Ag₂TeSeS₂ (Cc, no. 9) by r2SCAN => E above hull 1 meV atom⁻¹, cohesion energy 2.83 eV/atom, density 5.50 g/cc, formation energy per atom including spin-orbit coupling -0.082 eV/atom
C₁₅H₁₈ClF₂NO (C2, no. 5) by r2SCAN+rVV10 => hole mass along an axis tilted 14° from [101] 9.9 m_0
Rb(O₂)₄F₆ (P-1, no. 2) by r2SCAN+rVV10 => maximum integrated spin magnetization within an atomic sphere 0.47 Bohr magnetons
AlNbC₂ (P4/mmm, no. 123) by MACE-MPA-0 (machine-learned potential) => elastic tensor component C44 77.83 GPa, Poisson's ratio (Hill) 0.310, polycrystalline longitudinal elastic wave velocity vl 7.988 km s⁻¹, S-wave velocity of the polycrystalline material 4.189 km s⁻¹, ΘD (elastic) 627.6 K
AuSiAs (C2, no. 5), hole-type charge carriers by HSE06 + SOC => peak τ-scaled power factor σS²/τ at 300 K 23 ×10¹⁰ W/(m K² s), peak τ-scaled power factor σS²/τ at 600 K 67 ×10¹⁰ W/(m K² s), peak τ-scaled power factor σS²/τ at 900 K 110 ×10¹⁰ W/(m K² s)
Ba₄InReO₈ (Cmmm, no. 65) by r2SCAN shifted to the HSE06 gap => zero-frequency electronic refractive index 2.07, clamped-ion dielectric permittivity ε(∞) 4.28, RI at 589 nm 2.11, optical anisotropy Δn in the long-wavelength limit 0.054, birefringence value (Δn) at λ = 589 nm 0.052, direct optical absorption onset E_onset at 1 μm⁻¹ 1.58 eV
CuPt (P4/mmm, no. 123) by r2SCAN (remark: without LO-TO splitting) => ω_max(Γ) 231 cm⁻¹
Al₃PAs₂ (I-4m2, no. 119) by PBEsol => hole conductivity effective mass (directional harmonic mean) 0.268 m_0, Hill shear modulus 41.45 GPa, VRH Young's modulus 105.4 GPa, elastic tensor component C11 141.0 GPa, elastic tensor component C12 32.37 GPa
TaN(100)/1L PtTe₂ junction by r2SCAN+rVV10 (remark: the sheet didn't stay whole) => vertical distance between the monolayer and the surface 2.81 Å, contact work function 3.147 eV, shift of the vacuum level caused by the 2D overlayer 1.372 eV
Sr₆YAl(BO₃)₆ (R-3, no. 148) by r2SCAN => magnitude of the B quadrupole coupling constant 2.63 MHz, maximum boron nuclear quadrupole resonance (NQR) frequency 1.32 MHz
Cu₂S (P4₃2₁2, no. 96), negative charge carriers (e⁻) by HSE06 + SOC => peak τ-scaled power factor σS²/τ at 300 K 8.0 ×10¹⁰ W/(m K² s), peak τ-scaled power factor σS²/τ at 600 K 27 ×10¹⁰ W/(m K² s), peak τ-scaled power factor σS²/τ at 900 K 52 ×10¹⁰ W/(m K² s)
Na₂MgSiSe₄ (I-42m, no. 121) by vdW-DF2 => wavenumber of the lowest-lying optical phonon at the Brillouin zone centre (negative if imaginary) 79.29 cm⁻¹
TaMoPt₆ (Pmm2, no. 25) by r2SCAN => interband imaginary permittivity ε″ at 0.5 eV 47, interband imaginary permittivity ε″ at 0.75 eV 46, interband imaginary permittivity ε″ at 1 eV 44, interband imaginary permittivity ε″ at 1.25 eV 41, interband imaginary permittivity ε″ at 1.5 eV 38, interband imaginary permittivity ε″ at 2 eV 33
SbGaO3 (R3m) by vdW-DF3-opt1 => me* 0.34 m_0
ZnAl₂Se₃S (P1, no. 1), negative charge carriers (e⁻) by r2SCAN + SOC => Seebeck coefficient S at T = 900 K and doping concentration 1e+18 cm⁻³ -504 μV K⁻¹, Seebeck coefficient S at T = 900 K and doping concentration 1e+19 cm⁻³ -314 μV K⁻¹, Seebeck coefficient S at T = 900 K and doping concentration 1e+20 cm⁻³ -175 μV K⁻¹
Mo3Cr2 (P4/mmm), +2.4% uniaxial strain along [001] by OFR2 => cell volume per atom 14 Å^3/atom
BaCaSiO4 (P21/m) by r2SCAN => single-crystal elastic constant C44 25.8 GPa, single-crystal elastic constant C55 42.0 GPa, single-crystal elastic constant C66 8.8 GPa, single-crystal elastic constant C15 -32.1 GPa, single-crystal elastic constant C25 -4.3 GPa, single-crystal elastic constant C35 -0.4 GPa
ScGeIO₆ (P312, no. 149), at the lattice parameters of ScPbIO₆ by HSE06 => wavenumber of the lowest-lying optical phonon at the Brillouin zone centre (negative if imaginary) -169.3 cm⁻¹
ZrVNb₂N₄ (P3m1, no. 156), at the lattice parameters of ZrTaNb₂N₄ by r2SCAN => phonon contribution to the basal-plane electrical resistivity at 300 K 39.05 μΩ cm, ρc (phonon-limited, 300 K) 298.9 μΩ cm, e-ph coupling constant 0.311, electron mean free path at 300 K 6.130 nm
K₃NbSe₄ (Pnma, no. 62), bromine-on-selenium substitution, 8d site (0.17, 0.57, 0.95) by r2SCAN+rVV10 with HSE06 band edges (remark: further charges may be stable) => emission FWHM at 300 K for hole capture in charge state 0 0.36 eV
Pt₃ZrS₅Te₃ (P3m1, no. 156) by r2SCAN+D3(BJ) => wavenumber of the lowest-lying optical phonon at the Brillouin zone centre (negative if imaginary) 21.78 cm⁻¹
Zr₂TaRh₃ (Immm, no. 71) by r2SCAN => σ_abs/V for a small spherical nanoparticle in water at λ = 400–700 nm 11 μm²/μm³, σ_abs/V for a small spherical nanoparticle in water at λ = 700–1350 nm 4.6 μm²/μm³
MoO2F2 (P63) by HSE06 => computed min. direct gap 5.15 eV
CuRe₂(NH₃)₄O₈ (P-1, no. 2) by r2SCAN+rVV10 => effective valence band density of states (300 K) 9.6e+20 cm⁻³, energy offset ΔE to the next same-spin valence band 1.10 eV, absolute energy difference between the majority- and minority-spin VBMs 0.59 eV